We ran r2SCAN on ScSiTe3 [R-3] and found that its unit-cell volume (hexagonal axes) is 962.7 Å³ and its number of atoms in the cell is 30.

We ran r2SCAN on CsRh10Al8Te2 [I4/mmm, tetragonal] and found that its unit-cell volume (42 atoms) is 704.8 Å³.

When SnPt3Te8 [P2/m] is calculated with MACE-MPA-0 (machine-learned potential), the unit-cell volume (12 atoms) is 327.6 Å³ and the volume per atom is 27.30 Å³.

When HfVO4 [I-4m2, tetragonal] is calculated with MACE-MPA-0 (machine-learned potential), the unit-cell volume is 154.1 Å³ and the number of formula units Z is 2.

When Cd2Ti3O8 [C2/m] is calculated with r2SCAN, the unit-cell volume (Z = 2) is 312.5 Å³ and the volume per atom is 12.02 Å³.

When MnFe2Ni [Pmmm, orthorhombic] is calculated with PET-OMat-S (machine-learned potential), the unit-cell volume (4 atoms) is 45.11 Å³.

We ran GFN1-xTB (tight binding) on CoNi3Si8 [P4/mmm, tetragonal] and found that its unit-cell volume (12 atoms) is 174.9 Å³.

When HfSnS4 [P-3m1] is calculated with rVV10, the unit-cell volume (24 atoms) is 556.4 Å³ and the volume per atom is 23.18 Å³.